First-principles data

Task: estimate the the study of adsorption in HSE06+D4 (starting from r²SCAN's structures) result for the (010) surface of Tb2Ni2Cd (Cmmm).
Answer: adsorption energy of OH by HSE06+D4 -1.91 eV, adsorption energy of Cl by HSE06+D4 -2.76 eV and adsorption energy of Cl less that of OH by HSE06+D4 -0.85 eV